Computed values

Within r2SCAN, the (011) surface of MnP-type PdGe (space group Pnma) (remark: on (011), S next to Pd, H to Ge) is found to have a r²SCAN barrier height E$_{b}$ for dissociative chemisorption of gaseous H$_{2}$S of 0.10 eV, a r2SCAN activation energy for dissociation of adsorbed H$_{2}$S of 0.38 eV and an energy of the H$_{2}$S dissociation transition state with the r2SCAN functional of 0.1 eV.